Calculated properties

At the PET-OMat-S (machine-learned potential) level, TiWCu3Ni3 in Pmm2 shows a volume of the unit cell of 100.9 Å³, a number of atoms in the cell of 8 and a volume per atom of 12.61 Å³.
According to MACE-MPA-0 (machine-learned potential), HZO in I41/a has a volume of the unit cell (24 atoms) of 276.9 Å³ and a volume per atom of 11.54 Å³.
At the r²SCAN level, Y2RhCu in Fm-3m shows a volume of the unit cell of 325.3 Å³, a number of atoms in the cell of 16 and a volume per atom of 20.33 Å³.
According to r2SCAN+rVV10, Cs5IF4 in C2/m has a volume of the unit cell of 641.6 Å³ and a number of atoms in the cell of 20.